We ran r2SCAN with spin–orbit coupling on Y₅Mn₂C₇ in Cmmm, orthorhombic and found that its MAE per unit volume is 0.14 MJ/m³ and its magnetocrystalline energy is 0.090 meV per magnetic atom.
When Ba₄Sm₄Zn₃PtO₁₅ in P6₃mc, hexagonal is calculated with DFT-r2SCAN, the average electron effective mass is 7.40 m₀.
We ran optB88-vdW on a (110) film of YPdNiIn (about 9 Å thick, with Pb for the outermost In) and found that its density of states N(E) averaged over approximately EF ± 0.2 eV is 0.705 states/eV per atom.
We ran DFT-r2SCAN on La₅Ir₂Sn in I4/mcm, tetragonal and found that its shortest La–Ir distance is 2.95 Å and its shortest La–Sn distance is 3.48 Å.
When Rb2Cu2HfTe4 in C2/m is calculated with DFT-r2SCAN, the lattice constant a is 15.70 Å, the unit-cell parameter b is 4.218 Å, the length of lattice vector c is 8.585 Å and the β (conventional cell) is 109.1 degrees.
When Ca₅As₃F in I4/mcm, tetragonal is calculated with DFT-HSE06, the computed direct band gap is 1.51 eV and the computed Eg (with SOC) is 1.44 eV.
When the (1 1 1) surface plane of GaAl₂N₃ in Cm, monoclinic (Ga₂AlN₃-terminated, with Al₃N₃ beneath and, on the other side, Al₃N₃-terminated, with Ga₂AlN₃ beneath) is calculated with DFT-r2SCAN, the average surface formation energy is 2.22 J/m^2, the occupied surface-state energy referenced to the valence band top is 0.37 eV, the onset of empty surface states below the bulk CB edge is 0.74 eV and the mean tensile surface stress τ (in-plane average) is -1.7 N/m.
We ran DFT-r2SCAN on Gd₃InS₆ in Pnnm, orthorhombic and found that its conduction-band effective mass along c is 0.38 m₀, its electron effective mass along a is 0.79 m₀ and its me*[010] is 2.2 m₀.
When Ba₃AuAl₄ in Pmmn, orthorhombic is calculated with DFT-r2SCAN, the elastic stiffness C44 is 0.7 GPa, the elastic stiffness C55 is 25.2 GPa and the elastic stiffness C66 is 15.4 GPa.
When Y₂CuAg₃ in P4mm, tetragonal is calculated with DFT-r2SCAN, the V/N is 20.3 A^3/atom.
We ran DFT-r2SCAN on Ti₅CN₄ in R3̄m, rhombohedral and found that its unscreened free-carrier plasma energy ħω_p is 6.48 eV, its lowest bare plasma energy over all polarisations is 6.11 eV, its ħω of the lowest plasmon is 12.59 eV, its −ε1/ε2 at 633 nm is 1.2, its solar absorptance at zero transmittance is 34 % and its visible light transmittance of a 10 nm film is 66 %.
We ran r2SCAN with HSE06 band edges on the point defect N_O in Li₂Mg₂(SO₄)₃ in Pbcn, orthorhombic (8d site (0.18, 0.17, 0.74), growth conditions most favorable to the defect) and found that its formation energy with the Fermi level at midgap is 2.69 eV.
We ran DFT-r2SCAN on AuSb₂P in Pmm2, orthorhombic and found that its interband part of Im ε(ω) at a photon energy of 3 eV is 13 and its interband part of Im ε(ω) at a photon energy of 5 eV is 5.6.
We ran r2SCAN+rVV10 on C₈H₆BrNS in P2₁2₁2₁, orthorhombic and found that its electron effective mass mn* (density of states) is 11 m₀, its effective density of states in the conduction band at 300 K is 8.9e+20 cm^-3, its energy separation to the next conduction band is 0.00 eV, its effective mass (holes) is 2.2 m₀, its valence band DOS mass is 6.6 m₀ and its effective density of states for holes at T = 300 K is 4.3e+20 cm^-3.
We ran DFT-r2SCAN on La₂CuSn₆ in Amm2, orthorhombic and found that its ρ_calc is 7.17 g/cm^3, its energy relative to the most stable decomposition products is -7 meV/atom, its cohesive energy Ec is 3.98 eV atom⁻¹ and its N(EF) is 0.23 per eV per atom.
We ran DFT-r2SCAN on SrNiRhSi₂ in I4̄m2, tetragonal and found that its bare plasma frequency ωpl is 4.56 eV, its √⟨v_F²⟩ is 4.43 ×10⁵ m/s, its ρλ is 12.0 ×10⁻¹⁶ Ω m², its lowest Drude plasma frequency is 4.44 eV, its ωp,max is 4.62 eV and its figure of merit ρλ along the optimal transport axis is 10.8 ×10⁻¹⁶ Ω m².
When mobile holes (h⁺) in Ca₃PbH₂ in Cmcm, orthorhombic is calculated with r2SCAN with spin–orbit coupling (remark: The undoped crystal's own electrons and holes change the coefficient by 10 μV/K or more up to 10¹⁸ per cm³ at 300 K, up to 10¹⁹ at 600 K and up to 10²⁰ at 900 K, and the second set's often at heavier doping and lower temperature too. Those values, of which some even have their sign reversed, hang on the gap, and on giving electrons and holes the same relaxation time. r2SCAN usually makes a gap too narrow. HSE06 gives these bands a gap of 0.26 eV), the Seebeck coefficient S at T = 300 K and doping concentration 1e+18 cm⁻³ is 223 μV K⁻¹, the Seebeck coefficient S at T = 300 K and doping concentration 1e+19 cm⁻³ is 220 μV K⁻¹, the Seebeck coefficient S at T = 300 K and doping concentration 1e+20 cm⁻³ is 76 μV K⁻¹ and the Seebeck coefficient S at T = 300 K and doping concentration 1e+21 cm⁻³ is 53 μV K⁻¹.
We ran DFT-r2SCAN on nickel ditelluride (NiTe₂) in Pa3̄, cubic and found that its bare plasma frequency ωpl is 1.36 eV, its √⟨v_F²⟩ is 3.34 ×10⁵ m/s and its ρλ is 97.7 ×10⁻¹⁶ Ω m².
When Ca₂YRh₉ in R3̄m, rhombohedral is calculated with DFT-r2SCAN, the absorption cross section per unit volume of a small sphere in water from 400 to 700 nm is 13 μm²/μm³ and the absorption cross section per unit volume of a small sphere in water from 700 to 1350 nm is 3.4 μm²/μm³.
We ran DFT-HSE06 on Ba₃P₆O₆N₈ in P3̄, trigonal and found that its formation energy from the elements is -1.69 eV atom⁻¹.
When K₅TeO₆ in C2/m, monoclinic is calculated with DFT-r2SCAN, the net spin moment is 0.08 μ_B/atom.
When RbGe3As3 in Pnma is calculated with r2SCAN+rVV10, the shortest Ge–As distance is 2.42 Å and the shortest Rb–As distance is 3.42 Å.
When Ni on In's site in Ag2In2SeS3 in C2 (in the growth that favours it most) is calculated with r2SCAN+rVV10 with HSE06 band edges, the ΔEf(q = +2) with the Fermi energy at the VBM is 1.74 eV, the ΔEf(q = +1) with the Fermi energy at the VBM is 1.17 eV, the ΔEf(q = 0) with the Fermi energy at the VBM is 0.96 eV, the ΔEf(q = -1) with the Fermi energy at the VBM is 1.78 eV and the ΔEf(q = -2) with the Fermi energy at the VBM is 3.86 eV.
When the (1 1 0) surface plane of HfTi₂Ni₄Sb₄ in I4̄2m, tetragonal (HfNi₂Sb₂-terminated, with Ni beneath, from the bulk band edges) is calculated with DFT-r2SCAN, the CBM depth below vacuum is 3.88 eV.
We ran DFT-r2SCAN on AgIn₂F₇ in R3̄m, rhombohedral and found that its in-plane (ab) hole effective mass is 11 m₀.
When CaMg₃C₆ in Pm, monoclinic is calculated with DFT-r2SCAN, the directionally averaged hole effective mass (harmonic mean) is 1.425 m₀, the highest zone-center phonon frequency of the computed cell is 1767 cm⁻¹ and the mixing enthalpy with respect to Pnnm Mg₂C₃ and Pnnm Ca₂C₃ is 23.9 meV/atom.
When K₂Co₃(P₂O₇)₂·2H₂O in P2₁/c, monoclinic is calculated with DFT-HSE06, the magnitude of the largest Co magnetic moment within atomic spheres is 2.66 Bohr magnetons.
When the point defect V_S in CuZn₂AlS₄ in I4̄2m, tetragonal (at the chemical potential limit most favorable to the defect) is calculated with r2SCAN with HSE06 band edges, the ΔEf(q = +2) with the Fermi energy at the VBM is 0.72 eV, the ΔEf(q = +1) with the Fermi energy at the VBM is 1.92 eV, the ΔEf(q = 0) with the Fermi energy at the VBM is 2.53 eV, the ΔEf(q = -1) with the Fermi energy at the VBM is 4.89 eV and the ΔEf(q = -2) with the Fermi energy at the VBM is 7.82 eV.
When cerium formate (Ce(HCO₂)₃) in R3m, rhombohedral is calculated with r2SCAN+U, the μ0M is 0.086 T.
When Pd₇Cu₄Zn in P3̄m1, trigonal is calculated with DFT-r2SCAN, the average Pd Bader charge is -0.22 e, the average Cu Bader charge is 0.24 e and the average Zn Bader charge is 0.54 e.
When Hf₂FePtSb₂ in I4̄2d, tetragonal is calculated with DFT-r2SCAN, the hull distance is 0.0 meV/atom, the cohesive energy Ec is 5.44 eV atom⁻¹, the ρ_calc is 11.87 g/cm^3 and the DFT+SOC formation energy is -0.740 eV atom⁻¹.
We ran DFT-HSE06 on AgZnTe₂ in I4̄2d, tetragonal and found that its density of states N(E) averaged over approximately EF ± 0.2 eV is 0.573 states/eV per atom.